Q: What does r2SCAN with HSE06 band edges give for a native Al interstitial in rhombohedral AlLiK2H6 (R-3m) (remark: further charges may be stable)?
A: The (+1/0) level relative to the valence band maximum is 2.99 eV, the (+1/0) level's depth below the conduction band minimum is 0.70 eV, the (0/−1) level relative to the valence band maximum is 3.32 eV and the (0/−1) level's depth below the conduction band minimum is 0.37 eV.

Q: What does r2SCAN+rVV10 with HSE06 band edges give for Cd(0001)/1L α-In2Se3 (tetrahedral In down) (remark: this method failed a lab check: a barrier's change between two contacts, against spectra)?
A: The Schottky barrier to the conduction band is 0.0850 eV and the Schottky barrier to the valence band is 1.45 eV.

Q: What does r2SCAN+rVV10 give for cubic HfRu(100)/orthorhombic Cu2CdSiSe4(010)?
A: The minimum atom–atom distance between film and substrate is 2.68 Å and the interfacial dipole is -0.288 eV.

Q: What does HSE06 give for CuHg2AlTe3Se (Pc)?
A: The calculated Eg is 0.94 eV.

Task: estimate the r2SCAN+U result for monoclinic Ni4Bi7AsO24 (P2/c).
Answer: K0 156 GPa

Task: estimate the r2SCAN+rVV10 result for SrCa3Sb4S8F4 (P1).
Answer: modulus of rigidity (G) 16 GPa and Young's modulus (Y) 42 GPa

Task: estimate the r2SCAN result for tetragonal aluminum (I4/mmm).
Answer: mean Bader effective charge QB of Al 0.00 e

Task: estimate the r2SCAN result for triclinic PuCrBaN4 (P-1).
Answer: calculated smallest valence-to-conduction band separation at the same k-point 0.73 eV and calculated electronic band gap Eg with SOC included 0.56 eV

Q: What does r2SCAN give for orthorhombic RhMnMg2As2 (Ibam)?
A: The modulus of rigidity (G) is 41.6 GPa, the Young's modulus (Y) is 108 GPa, the negative ratio of transverse to axial strain is 0.30, the volumetric mass density is 5.79 g/cc, the bulk modulus (K) is 89.3 GPa and the A^U is 0.20.

Q: What does r2SCAN with HSE06 band edges give for N on O's site in Bi2CuSbO6 (P21/c) (site 4e at 0.36 0.05 0.23) (remark: further charges may be stable)?
A: The (0/−1) level relative to the valence band maximum is 0.71 eV and the (0/−1) level's depth below the conduction band minimum is 2.17 eV.

Task: estimate the r2SCAN+U result for monoclinic CuBiF5 (C2/c).
Answer: maximum integrated spin magnetization within an atomic sphere 0.80 μ_B, average spin splitting in the highest 1 eV of occupied states 0.084 eV, mean spin splitting ⟨ΔEs⟩ of the empty bands (lowest 1 eV) 0.036 eV and energy of the most stable non-altermagnetic spin configuration with respect to the most stable altermagnetic one -0.1 meV per magnetic atom

Q: What does r2SCAN give for tetragonal AuRh3La2As4 (P-4m2)?
A: The volumetric mass density is 9.34 g/cc.